Calculated properties

NaCeP4O12 (P21/c) by r2SCAN+U shifted to the HSE06 gap → refractive index at long wavelengths 1.55, electronic permittivity 2.41, refractive index at 589 nm 1.56, birefringence at long wavelengths 0.030, birefringence at 589 nm 0.031, Abbe number 96
Ba2CrUS6 (C2/m) by r2SCAN shifted to the HSE06 gap → refractive index at long wavelengths 2.77, electronic permittivity 7.67, refractive index at 589 nm 3.47, birefringence at long wavelengths 0.029, birefringence at 589 nm 0.105, onset of direct absorption at 1 per μm 2.05 eV
Na2NiS2 (Cmc21) by r2SCAN shifted to the HSE06 gap → refractive index at long wavelengths 2.26, electronic permittivity 5.12, refractive index at 589 nm 2.42, birefringence at long wavelengths 0.467, birefringence at 589 nm 0.583, onset of direct absorption at 1 per μm 2.96 eV
C13H14Cl2CoN2 (P21/m) by r2SCAN+rVV10 shifted to the HSE06 gap → refractive index at long wavelengths 1.71, electronic permittivity 2.91, refractive index at 589 nm 1.73, birefringence at long wavelengths 0.151, birefringence at 589 nm 0.160, Abbe number 35
AgCdGaTe3 (Cm) by r2SCAN+rVV10 shifted to the HSE06 gap → refractive index at long wavelengths 2.98, electronic permittivity 8.86, refractive index at 589 nm 3.18, birefringence at long wavelengths 0.043, birefringence at 589 nm 0.153, onset of direct absorption at 1 per μm 0.86 eV
Ca3AsN (Pm-3m) by r2SCAN shifted to the HSE06 gap → refractive index at long wavelengths 2.70, electronic permittivity 7.30, refractive index at 589 nm 3.05, onset of direct absorption at 1 per μm 1.53 eV, theoretical onset above band gap 0.04 eV, onset of direct absorption at 10 per μm 2.55 eV
C12H12CdN10O2 (P21/c) by r2SCAN+rVV10 shifted to the HSE06 gap → refractive index at long wavelengths 1.83, electronic permittivity 3.35, refractive index at 589 nm 1.88, birefringence at long wavelengths 0.225, birefringence at 589 nm 0.251, Abbe number 21
RbCaBiCl6 (P-31c) by r2SCAN+rVV10 shifted to the HSE06 gap → refractive index at long wavelengths 1.77, electronic permittivity 3.12, refractive index at 589 nm 1.81, birefringence at long wavelengths 0.022, birefringence at 589 nm 0.024, Abbe number 25
KTlZnCl6 (P312) by r2SCAN+rVV10 shifted to the HSE06 gap → refractive index at long wavelengths 1.81, electronic permittivity 3.26, refractive index at 589 nm 1.86, birefringence at long wavelengths 0.042, birefringence at 589 nm 0.052, Abbe number 22
Cd2Pd3O8 (R-3m) by r2SCAN shifted to the HSE06 gap → refractive index at long wavelengths 2.56, electronic permittivity 6.57, refractive index at 589 nm 2.76, birefringence at long wavelengths 0.157, birefringence at 589 nm 0.164, onset of direct absorption at 1 per μm 2.77 eV
K3Ba2NpO6 (C2/m) by r2SCAN shifted to the HSE06 gap → refractive index at long wavelengths 1.80, electronic permittivity 3.23, refractive index at 589 nm 1.83, birefringence at long wavelengths 0.060, birefringence at 589 nm 0.067, Abbe number 33
Cu3N (copper nitride) (Pm-3m) by r2SCAN shifted to the HSE06 gap → refractive index at long wavelengths 3.18, electronic permittivity 10.1, refractive index at 589 nm 4.30, onset of direct absorption at 1 per μm 1.66 eV, theoretical onset above band gap 0.79 eV, onset of direct absorption at 10 per μm 1.79 eV
Rb3LuF6 (C2/m) by r2SCAN shifted to the HSE06 gap → refractive index at long wavelengths 1.41, electronic permittivity 1.99, refractive index at 589 nm 1.41, birefringence at long wavelengths 0.002, birefringence at 589 nm 0.002, Abbe number 110
AlTi3S6 (P-1) by r2SCAN shifted to the HSE06 gap → refractive index at long wavelengths 4.49, electronic permittivity 20.2, birefringence at long wavelengths 2.435, birefringence at 589 nm 2.042, onset of direct absorption at 1 per μm 0.84 eV
K2Li2ThS4 (C2/m) by r2SCAN shifted to the HSE06 gap → refractive index at long wavelengths 2.07, electronic permittivity 4.30, refractive index at 589 nm 2.16, birefringence at long wavelengths 0.084, birefringence at 589 nm 0.102, Abbe number 17
FeSnF6 (C2/m) by r2SCAN+U shifted to the HSE06 gap → refractive index at long wavelengths 1.44, electronic permittivity 2.08, refractive index at 589 nm 1.45, birefringence at long wavelengths 0.006, birefringence at 589 nm 0.007, onset of direct absorption at 1 per μm 5.28 eV